Computed values

1. O3 Pb1 Po1 [Cc, monoclinic]: r2SCAN+rVV10 (remark: with spin-orbit coupling) energy above the lowest-energy combination of other phases 32 meV atom⁻¹